Q: What does DFT-r2SCAN give for the (111) surface of A15 trichromium silicide (terminated by a half-occupied layer of Cr, with Si beneath)?
A: The moment within spheres of topmost atoms (Cr) is 3.22 μB.

Task: estimate the r²SCAN+rVV10 result for the (010) surface of FeC6H2O4N2·2H2O (P-1) (ending in H over O, H and O).
Answer: moment within spheres of topmost atoms (Fe) 3.60 μB

Task: estimate the DFT-r2SCAN result for the (111) surface of L12 Ni₃Cu (Ni₃Cu-terminated, with Ni₃Cu beneath).
Answer: moment within spheres of topmost atoms (Ni) 0.74 μB

Task: estimate the DFT-r2SCAN result for the (101̄1) surface of Eu₃Cu₂Zn₂P₄ (P3̄m1) (terminated by Eu (out of EuP), with Cu, P (out of EuP) and P beneath).
Answer: moment within spheres of topmost atoms (Eu) 6.89 μB

Q: What does DFT-r2SCAN give for the (100) surface of La₅Ir₂O₁₂ (C2/m) (terminated by 2 La, with 4 O beneath)?
A: The moment within spheres of topmost atoms (Ir) is 0.57 μB.

Task: estimate the DFT-r2SCAN result for the (10-11) surface of hexagonal NiSe (P63/mmc) (ending in half a plane of Ni over Se).
Answer: moment within spheres of topmost atoms (Ni) 0.67 μB

Task: estimate the DFT-r2SCAN result for the (110) surface of α-Gd₂NCl₃ (terminated by a half-occupied layer of Cl, with Cl, pattern: 2 of 2 that end so beneath).
Answer: moment within spheres of topmost atoms (Gd) 6.83 μB

Q: What does r²SCAN+U give for the (0001) surface of NiPdO3 (R-3) (ending in Ni over 3 O)?
A: The moment within spheres of topmost atoms (Ni) is 1.54 μB.

Task: estimate the DFT-r2SCAN result for the (100) surface of KCr4O8 (I4/m) (ending in half a plane of K over O).
Answer: moment within spheres of topmost atoms (Cr) 2.14 μB

Q: What does DFT-r2SCAN give for the (101̄0) surface of Fe₃Co₄Ge₂ (P3̄m1) (FeCoGe-terminated, with FeCo₂ beneath)?
A: The moment within spheres of topmost atoms (Fe) is 3.06 μB and the moment within spheres of topmost atoms (Co) is 1.76 μB.

Q: What does DFT-r2SCAN give for the (001) surface of V₂O(PO₄) (I4₁/amd) (terminated by a half-occupied layer of V, with 2 O beneath)?
A: The moment within spheres of topmost atoms (V) is 1.55 μB.

Q: What does r²SCAN+rVV10 give for the (11-20) surface of K6MnS4 (P63mc) (ending in K over KS)?
A: The moment within spheres of topmost atoms (Mn) is 4.20 μB.